DFT results

r²SCAN gives B$_{16}$Sc$_{7}$Zr$_{6}$ (space group R-3m) a unit cell volume (hexagonal axes) of 1099 Å³ and a number of formula units Z of 3. SevenNet-0 (machine-learned potential) gives La$_{3}$O$_{2}$Sn (space group Fmmm) a cell volume V (Z = 4) of 557.1 Å³. MACE-MPA-0 (machine-learned potential) gives cadmium(II) carbonate (space group Pnma) a cell volume V of 248.0 Å³ and a number of formula units Z of 4. SCAN gives Ag$_{2}$Y (space group I4/mmm) a volume of the conventional unit cell of 125.6 Å³, a number of atoms in the cell of 6 and a volume per atom of 20.94 Å³. r2SCAN+rVV10 gives Ba4AgGa5Se12 (space group P-4) a unit cell volume (Z = 2) of 1225 Å³. r²SCAN gives GeMgMn$_{3}$Se$_{2}$ (space group P4/nmm) a conventional cell volume of 311.9 Å³, a number of atoms in the cell of 14 and a volume per atom of 22.28 Å³. B3LYP gives Ca15Sn16TeO48 (space group P1) a unit cell volume (Z = 1) of 1108 Å³. r²SCAN predicts that B$_{2}$C$_{2}$Pr (space group P4/mbm) has a conventional cell volume of 113.2 Å³ and a number of atoms in the cell of 10. PET-MAD-S 1.6 (machine-learned potential) gives Nb$_{2}$Pb$_{3}$Sn (space group Fdd2) a unit cell volume of 1143 Å³ and a number of formula units Z of 8. PBE+D3(BJ) predicts that trigonal WReS3Se (space group P3m1) has a cell volume (Z = 1) of 108.0 Å³ and a volume per atom of 18.00 Å³. HSE06+D3 predicts that In2BiP (space group I-42d) has a conventional cell volume of 478.2 Å³, a number of atoms in the cell of 16 and a volume per atom of 29.89 Å³. r²SCAN gives Cs$_{3}$F$_{6}$Ho (space group C2/m) a volume of the unit cell of 472.0 Å³, a number of formula units Z of 2 and a volume per atom of 23.60 Å³. LAK predicts that titanium mononitride (space group P-6m2) has a cell volume V of 20.19 Å³ and a number of formula units Z of 1. r²SCAN gives Lu$_{7}$Ru$_{2}$S$_{2}$ (space group Imm2) a unit cell volume (Z = 2) of 482.9 Å³ and a volume per atom of 21.95 Å³. PBE0 predicts that C$_{2}$CaO$_{6}$Zn (space group Pmna) has a unit cell volume (40 atoms) of 487.2 Å³. GGA-PBE predicts that Be$_{2}$ISc$_{2}$ (space group P-6m2) has a cell volume (Z = 1) of 95.50 Å³.